r2SCAN predicts that ordered AgGaSe$_{0.5}$S$_{1.5}$ (space group No. 5) has a vibrational entropy (50 K) of 25.6 J/(mol K), a vibrational entropy (100 K) of 58.0 J/(mol K), a vibrational entropy (200 K) of 108.8 J/(mol K), a vibrational entropy (298 K) of 144.0 J/(mol K), a vibrational entropy (600 K) of 210.8 J/(mol K) and a vibrational entropy (1000 K) of 261.2 J/(mol K).

r2SCAN predicts that Ti$_{3}$MgSr$_{4}$O$_{12}$ (space group No. 229) has an energy above hull of 81 meV/atom, a cohesive energy of 5.97 eV/atom, a states at Fermi level of 0.36 per eV per atom, an unenhanced Sommerfeld coefficient of 17.0 mJ/(mol K²) and a density of 4.84 g/cm³.

r2SCAN gives Ti2TaB4 (space group Immm) an energy above hull of 50 meV/atom, a cohesive energy of 6.96 eV/atom, a states at Fermi level of 0.28 per eV per atom, an unenhanced Sommerfeld coefficient of 4.55 mJ/(mol K²), a density of 7.69 g/cm³ and a formation energy with spin-orbit coupling of -0.947 eV/atom.

r2SCAN gives Al$_{2}$AgCu (space group No. 123) an energy above hull of 101 meV/atom, a cohesive energy of 3.55 eV/atom, a states at Fermi level of 0.33 per eV per atom, an unenhanced Sommerfeld coefficient of 3.08 mJ/(mol K²) and a density of 6.32 g/cm³.